PbS (100) (Fm-3m) grown on CdAs2O6 (10-12) (P-31m)
functional: r²SCAN+rVV10
work per unit area to separate the interface into two free surfaces: 0.59 J/m2
shortest nearest-neighbour distance across the interface: 2.41 Å
dipole-induced potential shift at the interface: -1.17 eV

(10-11) Zn2InSb2 surface (P-3m1, no. 164), 13.4 Å film
functional: TASK
density of states within about 0.2 eV of the Fermi energy: 0.325 states/eV per atom